Calculated properties

Ti2WNbRu4 (Pmmm, orthorhombic); AM05; unit cell volume (Z = 1): 115.6 Å³
SrTmIO6 (P-31c, trigonal); r2SCAN; cell volume V: 271.4 Å³; number of atoms in the cell: 18
Hf2Rh5Au (Pbam, orthorhombic); r2SCAN; volume of the conventional unit cell: 246.2 Å³; number of atoms in the cell: 16
TlInS2 (I4/mcm); r2SCAN+rVV10; conventional cell volume (16 atoms): 402.6 Å³
Y5Ni2Ge (I4/mcm, tetragonal); r2SCAN; conventional cell volume: 744.0 Å³; number of atoms in the cell: 32; volume per atom: 23.25 Å³
CaGa2H2 (P-3m1); rev-vdW-DF2; unit-cell volume: 70.95 Å³; number of atoms in the cell: 5
Sr2ZnO2ClBr (I4mm); r2SCAN+D3(BJ); conventional cell volume (14 atoms): 261.8 Å³; volume per atom: 18.70 Å³
ordered Si0.5Sn0.375Ge0.125 (P-43m, cubic); PET-OMat-S (machine-learned potential); unit-cell volume (8 atoms): 211.0 Å³
PdCuSn2 (Pnnm, orthorhombic); SevenNet-0 (machine-learned potential); unit cell volume: 160.6 Å³; number of atoms in the cell: 8
H3GaNF3 (Aem2, orthorhombic); r2SCAN; cell volume V: 286.3 Å³; number of formula units Z: 4; volume per atom: 8.946 Å³
AuCu5Sn4Bi2 (Cm, monoclinic); PBEsol; unit-cell volume: 478.2 Å³; number of atoms in the cell: 24
CaMgGe4O10 (P1, triclinic); PBE; unit-cell volume: 184.6 Å³; number of formula units Z: 1; volume per atom: 11.54 Å³
AsS2 (C2, monoclinic); r2SCAN+rVV10; volume of the conventional unit cell (Z = 8): 563.3 Å³
KNaBeGeF6 (R3, rhombohedral); PET-MAD-S 1.6+D3(BJ) (machine-learned potential); unit-cell volume (hexagonal axes): 472.8 Å³; number of formula units Z: 3; volume per atom: 15.76 Å³
Pd7Au (Fm-3m, cubic); optB88-vdW; unit cell volume: 504.4 Å³; number of atoms in the cell: 32
FrLiAg2S2 (C2/m, monoclinic); r2SCAN; unit cell volume: 389.1 Å³; number of formula units Z: 2; volume per atom: 32.43 Å³